Calculated properties

1. Y2Co3Ge [P63/mmc]: r2SCAN meta-GGA Y 4d projected DOS at the Fermi level (states/eV per Y atom) 0.46, Co 3d projected DOS at the Fermi level (states/eV per Co atom) 0.44, Ge 4s projected DOS at the Fermi level (states/eV per Ge atom) 0.021, Ge 4p projected DOS at the Fermi level (states/eV per Ge atom) 0.20
2. W-Os-Al compound WOsAl [I4mm]: r2SCAN meta-GGA formation energy from the elements -0.24 eV/atom
3. yttrium silver oxide (YAg3O4) [Pm-3n]: r2SCAN, with independent particles film extinction coefficient at 248 nm 1.31, film RI at 248 nm 2.16
4. ZrSi [Pnma]: r2SCAN meta-GGA Zr 4d projected DOS at the Fermi level (states/eV per Zr atom) 0.43, Si 3p projected DOS at the Fermi level (states/eV per Si atom) 0.084
5. Y-Mg-Ni compound YMgNi [P-62m]: r2SCAN meta-GGA single-crystal elastic constant C11 92.3 GPa, single-crystal elastic constant C12 61.3 GPa, single-crystal elastic constant C13 60.9 GPa, single-crystal elastic constant C33 89.1 GPa, single-crystal elastic constant C44 25.8 GPa
6. antimonselite (antimony selenide): r2SCAN+rVV10 average net Bader charge per Sb atom 0.94 e, average net Bader charge per Se atom -0.63 e
7. Am4Pd3Au [Pmm2]: r2SCAN meta-GGA total DOS at the Fermi energy calculated with SOC 1.22 per eV per atom
8. hafnium osmium tungsten selenide (HfOsWSe6) [P1]: HSE06+D3 calculated lowest direct bandgap 1.01 eV, calculated Eg (with SOC) 0.78 eV, density 9.53 g/cm^3, energy above the convex hull of competing phases 105 meV atom⁻¹